[r²SCAN with HSE06 band edges] In2MoO6 (P42/mnm), V on In's site, in the growth that favours it most (remark: further charges may be stable; Its formation energy is below zero at every Fermi level, so either the crystal takes up this defect in bulk, or a competing phase that would limit it isn't listed): formation energy with Fermi level in mid gap = -2.42 eV
[r²SCAN+rVV10 with HSE06 band edges] alpha-ZrI₂ (P2₁/m, No. 11), substitutional Br impurity at the I site (Br(I)), at (0.39, 0.25, 0.85), Wyckoff 2e, for the growth condition that minimizes the defect's E_f: formation energy with Fermi level in mid gap = 0.09 eV
[r²SCAN with HSE06 band edges] SrSnTeO₆ (P312, No. 149), substitutional Tb impurity at the Sr site (Tb(Sr)), defect formation energy minimized over growth conditions (remark: further charges may be stable): formation energy with Fermi level in mid gap = 0.22 eV
[r²SCAN with HSE06 band edges] MgGa₂SiN₄ (I4̄2m, No. 121), substitutional Li impurity at the Mg site (Li(Mg)), defect formation energy minimized over growth conditions (remark: further charges may be stable): formation energy with Fermi level in mid gap = 0.96 eV
[r²SCAN with HSE06 band edges] Ga₇BN₈ (Cm, No. 8), substitutional O impurity at the N site (O(N)), Wyckoff site 4b, x = 0.08, y = 0.28, z = 0.53, growth conditions minimizing the defect formation energy (remark: further charges may be stable): formation energy with Fermi level in mid gap = -0.85 eV
[r²SCAN with HSE06 band edges] Bi₂O₂(SO₄) (C2/c, No. 15), substitutional Zr impurity at the Bi site (Zr(Bi)), defect formation energy minimized over growth conditions (remark: further charges may be stable): formation energy with Fermi level in mid gap = 0.47 eV
[r²SCAN with HSE06 band edges] Pr₂MoB₂O₉ (P1̄, No. 2), substitutional F impurity at the O site (F(O)), 2i site, fractional coordinates 0.36, 0.06, 0.38, growth regime where this defect forms most readily (remark: further charges may be stable): formation energy with Fermi level in mid gap = 0.54 eV
[r²SCAN with HSE06 band edges] SrMgF₄ (Cmc2₁, No. 36), H in an interstitial position (Hᵢ), defect formation energy minimized over growth conditions: formation energy with Fermi level in mid gap = 1.06 eV
[r²SCAN with HSE06 band edges] K₃MnCrO₈ (R3m, No. 160), vacancy on the O sublattice (V(O)), 9b position, fractional coordinates 0.18, 0.82, 0.3, equilibrated with the material's decomposition products (remark: further charges may be stable): formation energy with Fermi level in mid gap = 0.54 eV
[r²SCAN with HSE06 band edges] BaCuScS₃ (Cmcm, No. 63), substitutional Zr impurity at the Sc site (Zr(Sc)), defect formation energy minimized over growth conditions (remark: further charges may be stable): formation energy with Fermi level in mid gap = -0.19 eV
[r²SCAN with HSE06 band edges] BaSi2O2N2 (Pbcn), O vacancy, in the growth that favours it most (remark: further charges may be stable): formation energy with Fermi level in mid gap = 0.68 eV
[r²SCAN with HSE06 band edges] Ag₂PO₃F (C2/c, No. 15), substitutional Cl impurity at the O site (Cl(O)), 8f position, fractional coordinates 0.15, 0.15, 0.11, synthesis conditions most favouring the defect: formation energy with Fermi level in mid gap = 2.14 eV
[r²SCAN+rVV10 with HSE06 band edges] CdMoTeO₆ (P4̄2₁m, No. 113), H in an interstitial position (Hᵢ), defect formation energy minimized over growth conditions: formation energy with Fermi level in mid gap = 0.10 eV
[r²SCAN with HSE06 band edges] Ba₃Al₂F₁₂ (Pnnm, No. 58), vacancy on the F sublattice (V(F)), 4g (0.04, 0.86, 0), in the defect's most favourable growth limit: formation energy with Fermi level in mid gap = -1.19 eV
[r²SCAN with HSE06 band edges] Mg₂NbN₃ (C2/c, No. 15), H in an interstitial position (Hᵢ), defect formation energy minimized over growth conditions: formation energy with Fermi level in mid gap = 1.12 eV
[r²SCAN with HSE06 band edges] hexagonal Y₂O₂S (P3̄m1, No. 164), substitutional F impurity at the S site (F(S)), defect formation energy minimized over growth conditions: formation energy with Fermi level in mid gap = -0.57 eV
[r²SCAN with HSE06 band edges] YCuS2 (Pnma), Sm on Y's site, in the growth that favours it most: formation energy with Fermi level in mid gap = 0.23 eV
[r²SCAN with HSE06 band edges] Ag₃BiO₃ (I4₁, No. 80), substitutional Sn impurity at the Bi site (Sn(Bi)), 8b position, fractional coordinates 0.1, 0.78, 0.63, equilibrated with the material's decomposition products: formation energy with Fermi level in mid gap = 1.99 eV
[r²SCAN with HSE06 band edges] BeGeP₂ (I4̄2d, No. 122), P-on-Ge antisite defect (P(Ge)), defect formation energy minimized over growth conditions (remark: further charges may be stable): formation energy with Fermi level in mid gap = 0.59 eV
[r²SCAN with HSE06 band edges] Y₃CuGeSe₇ (P6₃, No. 173), substitutional Sb impurity at the Ge site (Sb(Ge)), defect formation energy minimized over growth conditions: formation energy with Fermi level in mid gap = 1.39 eV
[r²SCAN with HSE06 band edges] Ba₂ZnN₂ (I4/mmm, No. 139), Zn-on-Ba antisite defect (Zn(Ba)), defect formation energy minimized over growth conditions: formation energy with Fermi level in mid gap = 2.27 eV
[r²SCAN+rVV10 with HSE06 band edges] IrTe₆Br₃ (R3̄c, No. 167), substitutional S impurity at the Br site (S(Br)), assuming phase equilibrium with the bulk decomposition products (remark: further charges may be stable): formation energy with Fermi level in mid gap = 0.61 eV
[r²SCAN with HSE06 band edges] SrZnSn(PO₄)₂ (P1̄, No. 2), substitutional F impurity at the O site (F(O)), 2i site, fractional coordinates 0.17, 0.49, 0.39, growth regime where this defect forms most readily: formation energy with Fermi level in mid gap = 1.66 eV
[r²SCAN with HSE06 band edges] stannite Cu₂CdSnSe₄ (I4̄2m, No. 121), vacancy on the Sn sublattice (V(Sn)), defect formation energy minimized over growth conditions: formation energy with Fermi level in mid gap = 2.85 eV
[r²SCAN with HSE06 band edges] Hf₃ZrO₈ (P1, No. 1), substitutional Cl impurity at the O site (Cl(O)), lattice site 1a (0.34 0.64 0.6), growth environment most favourable for its incorporation: formation energy with Fermi level in mid gap = 1.12 eV
[r²SCAN with HSE06 band edges] IrPTe (Pbca, No. 61), vacancy on the Te sublattice (V(Te)), defect formation energy minimized over growth conditions (remark: further charges may be stable): formation energy with Fermi level in mid gap = 2.92 eV
[r²SCAN with HSE06 band edges] Bi2Mo3O12 (P21/c), interstitial H, in the growth that favours it most: formation energy with Fermi level in mid gap = -0.18 eV
[r²SCAN with HSE06 band edges] NaAu(IO₃)₄ (P1, No. 1), vacancy on the Au sublattice (V(Au)), assuming phase equilibrium with the bulk decomposition products (remark: further charges may be stable): formation energy with Fermi level in mid gap = 1.75 eV
[r²SCAN with HSE06 band edges] Y₃AlO₆ (Cmc2₁, No. 36), H in an interstitial position (Hᵢ), defect formation energy minimized over growth conditions: formation energy with Fermi level in mid gap = 1.38 eV
[r²SCAN with HSE06 band edges] Mg₄Sb₂O₉ (P3̄c1, No. 165), substitutional N impurity at the O site (N(O)), Wyckoff position 6f (0.29, 0, 0.25), growth conditions most favorable for the defect: formation energy with Fermi level in mid gap = 3.90 eV
[r²SCAN+rVV10 with HSE06 band edges] Re₆Se₇I₄ (R3c, No. 161), substitutional Te impurity at the I site (Te(I)), 6a site at x = 0, y = 0, z = 0.14, in equilibrium with the competing phases the host would decompose into (remark: further charges may be stable): formation energy with Fermi level in mid gap = -0.28 eV
[r²SCAN with HSE06 band edges] B-Ta₂O₅, substitutional F impurity at the O site (F(O)), 8f position, fractional coordinates 0.11, 0.45, 0.97, synthesis conditions most favouring the defect (remark: further charges may be stable): formation energy with Fermi level in mid gap = -1.33 eV